Formula; Symmetry; Case; Theory; Remark; Result
Cl2Hg3O2; P21/c; -; HSE06 + SOC; -; "Seebeck coefficient α (undoped, direction of maximum σ, T = 900 K) -677 μV/K; Seebeck coefficient α without doping (second most conductive axis, T = 900 K) -573 μV/K; intrinsic thermopower along the third most conductive direction at 900 K -527 μV/K"
Rh4ZnZr5; P4/mmm; -; r2SCAN; -; "wavelength at the reflectance minimum 450 nm; reflectance at the local minimum of the reflection spectrum 37 %"
rutile CoF2; -; -; GW (G0W0 from r2SCAN); -; "calculated min. direct gap 5.53 eV; calculated E_gap with SO coupling 5.44 eV; quasiparticle renormalization factor Z at the VBM 0.74; Z factor at the conduction band edge 0.72"
Ga2Te2ClBr; P-1; P-1 order with 50% unlike pairs; r2SCAN+D3(BJ); -; formation energy from the elements -0.78 eV per atom
palmierite-type Sr3V2O8(0001) with a tetragonal SnO2(101) overlayer; -; -; r2SCAN+rVV10; -; "separation work 1.25 J m-2; closest atomic contact across the interface 2.09 Å; interface dipole 4.33 eV"
diamond cubic Si; Fd-3m; Ag on Si's site; r2SCAN with HSE06 band edges; -; PL FWHM (300 K, electron capture, initial charge +1) 0.20 eV
GeO4Si; P2221; -; PBEsol; -; formation energy from the elements -2.28 eV per atom
Ca2CuP3Zn2; P63/mmc; neutral calcium vacancy defect (VCa), Ca-rich chemical potentials; r2SCAN; -; formation enthalpy 2.87 eV
Ga8Ir3Tm3; Immm; -; r2SCAN; 4f levels left out; calculated electronic band gap 0.00 eV
Ca3Ga; Pnma; -; r2SCAN; -; average volume per atom 33.5 Å^3/atom
Be13Cd4Te20Zn3; P-4m2; temperature: 300; r2SCAN+rVV10; -; "r2SCAN BTE 4ph share of heat-carrying phonon scattering at T = 300 K 12.8 %; phonon mean free path at which the normalized cumulative κL reaches 0.5 (BTE with r2SCAN, T = 300 K) 46.6 nm"
glassy silicon lanthanum boron oxynitride (La/(Si+La+B) = 0.21, B/(Si+La+B) = 0.08, N/(N+O) = 0.67); -; -; r2SCAN+rVV10; a learned potential made the glass; "Born effective charge averaged over B atoms 1.91 e; Born effective charge averaged over La atoms 4.00 e; Born effective charge averaged over N atoms -2.47 e; Born effective charge averaged over O atoms -2.12 e; Born effective charge averaged over Si atoms 3.20 e"
C3H6MoN2O6; P21/m; -; LDA; doubtful; reciprocal of the direction-averaged inverse hole effective mass 6.807 m0
AuBa3Sn33; R3m; -; r2SCAN; -; formation energy from the elements -0.14 eV per atom
monoclinic HfO2; P21/c; strontium-lanthanum pair (SrHf–LaHf); r2SCAN; -; metastable (2-/3-) charge transition level above the VBM 0.73 eV
Ca3Cl2O4Si; P21/c; -; r2SCAN; -; "E_hull 0.0 meV atom⁻¹; cohesive energy of the solid 5.65 eV per atom; density 2.73 g cm⁻³"